{"compound": "RbHI", "space_group": "#12", "method": "r2SCAN + SOC", "valence spin splitting [meV]": 0.00, "valence spin splitting coefficient α [eV Å]": 0.00, "conduction spin splitting [meV]": 0.00, "conduction spin splitting coefficient α [eV Å]": 0.00}
{"compound": "Ca2Al(SO4)2ClF2·4H2O", "space_group": "I4/m", "method": "r2SCAN + SOC", "valence spin splitting [meV]": 0.00, "valence spin splitting coefficient α [eV Å]": 0.00, "conduction spin splitting [meV]": 0.00, "conduction spin splitting coefficient α [eV Å]": 0.00}
{"compound": "KAl2VO6", "space_group": "#15", "method": "r2SCAN + SOC", "valence spin splitting [meV]": 0.00, "valence spin splitting coefficient α [eV Å]": 0.00, "conduction spin splitting [meV]": 0.00, "conduction spin splitting coefficient α [eV Å]": 0.00}
{"compound": "Na2MgSn2Se6", "space_group": "#12", "method": "r2SCAN + SOC", "valence spin splitting [meV]": 0.00, "valence spin splitting coefficient α [eV Å]": 0.00, "conduction spin splitting [meV]": 0.00, "conduction spin splitting coefficient α [eV Å]": 0.00}